Calculated properties

In2Ga3Sb5 [R3m] by DFT-PBEsol -> volume of the unit cell (hexagonal axes, 30 atoms) 925.7 Å³
InH<sub>3</sub>O<sub>3</sub> [P6<sub>3</sub>/m, hexagonal] by SevenNet-l3i5+D3(BJ) (machine-learned potential) -> volume of the unit cell (Z = 2) 131.4 Å³
Ga<sub>5</sub>N<sub>2</sub>P<sub>3</sub> [Imm2, orthorhombic] by r2SCAN+D3(BJ) -> volume of the unit cell 321.3 Å³, number of atoms in the cell 20
Sr<sub>2</sub>ScPO<sub>2</sub> [I4/mmm, tetragonal] by DFT-HSE06 -> volume of the unit cell (Z = 2) 217.1 Å³
Sn6S5Se [P2/m] by DFT-r2SCAN -> volume of the unit cell (Z = 1) 299.7 Å³, volume per atom 24.98 Å³
AgO<sub>4</sub>I [I-42m, tetragonal] by PBE+D3(BJ) -> volume of the unit cell (Z = 2) 194.1 Å³, volume per atom 16.17 Å³
Pt<sub>3</sub>S<sub>2</sub> [Cmmm, orthorhombic] by r2SCAN+rVV10 -> volume of the unit cell (Z = 2) 175.5 Å³
Rh<sub>5</sub>As<sub>2</sub> [R-3, rhombohedral] by r2SCAN+rVV10 -> volume of the unit cell (hexagonal axes) 968.3 Å³, number of formula units Z 9, volume per atom 15.37 Å³
BiAsN2F2 [C2/c] by MACE-MPA-0+D3(BJ) (machine-learned potential) -> volume of the unit cell 393.8 Å³, number of formula units Z 4, volume per atom 16.41 Å³
ZnHg<sub>3</sub>Te<sub>4</sub> [P-43m, cubic] by DFT-PBEsol -> volume of the unit cell 263.5 Å³, number of formula units Z 1
AlSbO<sub>4</sub> [P3<sub>1</sub>21, trigonal] by DFT-PBEsol -> volume of the unit cell 276.2 Å³, number of atoms in the cell 18
CuMnGaS<sub>3</sub> [C222<sub>1</sub>, orthorhombic] by r2SCAN+rVV10 -> volume of the unit cell 460.3 Å³, number of atoms in the cell 24
NaAgBi<sub>2</sub>W<sub>4</sub>O<sub>16</sub> [Cm, monoclinic] by DFT-r2SCAN -> volume of the unit cell 645.5 Å³, number of formula units Z 2
BaAl<sub>2</sub>Sn<sub>3</sub> [P6/mmm, hexagonal] by DFT-PBEsol (remark: doubtful: it relaxed to a cell whose proportions differ from the given one's by over 8%) -> volume of the unit cell (6 atoms) 164.1 Å³
thortveitite-type In<sub>2</sub>Si<sub>2</sub>O<sub>7</sub> by optB88-vdW -> volume of the unit cell (22 atoms) 273.1 Å³
chalcopyrite CuBSe<sub>2</sub> by DFT-HSE06 -> volume of the unit cell 271.3 Å³, number of formula units Z 4
SiPd [F-43m, cubic] by RPBE -> volume of the unit cell 166.6 Å³, number of atoms in the cell 8, volume per atom 20.83 Å³
SrPd<sub>4</sub>P<sub>3</sub> [P4/mmm, tetragonal] by DFT-r2SCAN -> volume of the unit cell (8 atoms) 133.8 Å³
Y<sub>2</sub>ZnIn<sub>2</sub> [Amm2, orthorhombic] by DFT-r2SCAN -> volume of the unit cell 240.6 Å³, number of atoms in the cell 10
AgCuIn2Se4 [I-4] by DFT-r2SCAN -> volume of the unit cell 420.0 Å³, number of formula units Z 2
Ag<sub>3</sub>Au<sub>2</sub>Ga<sub>3</sub> [Cmcm, orthorhombic] by DFT-r2SCAN -> volume of the unit cell (32 atoms) 553.9 Å³
RbMnO2 [I-42d] by DFT-PBE -> volume of the unit cell 271.8 Å³, number of atoms in the cell 16
CuSi [Immm] by r2SCAN+rVV10 -> volume of the unit cell 109.6 Å³, number of formula units Z 4
AgCu [Pm-3m, cubic] by DFT (LDA) -> volume of the unit cell (Z = 1) 27.10 Å³
CsCuCdTe<sub>2</sub> [I-4m2, tetragonal] by DFT-r2SCAN -> volume of the unit cell (10 atoms) 324.6 Å³, volume per atom 32.46 Å³
NpZrC<sub>2</sub> [P4/nmm, tetragonal] by DFT-r2SCAN -> volume of the unit cell (Z = 2) 116.3 Å³
pyrite-type RuS<sub>2</sub> by PET-OMATPES (a learned potential that was trained on r2SCAN), at its own relaxed structure and not DFT's -> volume of the unit cell 178.4 Å³, number of atoms in the cell 12
ordered Sn<sub>0.0625</sub>Si<sub>0.4375</sub>Ge<sub>0.5</sub> [F-43m, cubic] by MACE-MPA-0 (machine-learned potential) -> volume of the unit cell 1439 Å³, number of atoms in the cell 64, volume per atom 22.48 Å³
BaHfBr<sub>6</sub> [P-1, triclinic] by r2SCAN+rVV10 -> volume of the unit cell (16 atoms) 527.7 Å³
Ir<sub>2</sub>Al<sub>9</sub> [P2<sub>1</sub>/c, monoclinic] by DFT-r2SCAN -> volume of the unit cell (Z = 2) 354.6 Å³
HfZr<sub>2</sub>N<sub>3</sub> [P2<sub>1</sub>/m, monoclinic] by DFT-PBE -> volume of the unit cell 143.9 Å³, number of formula units Z 2, volume per atom 11.99 Å³
Pb<sub>2</sub>ZrSnO<sub>6</sub> [I4mm, tetragonal] by DFT-PBEsol -> volume of the unit cell 279.2 Å³, number of atoms in the cell 20